compound  symmetry  system  theory  remark  result
ordered Ti₀.₅Hf₀.₅Ga₃  P4/mmm  keeping the ScHfGa₆ lattice  LDA  doubtful  DOS within ~0.2 eV of EF 0.543 states/eV per atom
Sn₂Mn₃S₃Se₂  R3m  -  r²SCAN  -  DOS within ~0.2 eV of EF 0.230 states/eV per atom; DOS spin polarization near EF 2.52 %; largest local magnetic moment (spin contribution) 4.366 μB
Au3BiSe4  C2/m  -  r²SCAN  -  DOS within ~0.2 eV of EF 0.243 states/eV per atom
MoCoNi₂Si₅(100)  I-4m2  3.8 Å slab  LDA  -  DOS within ~0.2 eV of EF 0.907 states/eV per atom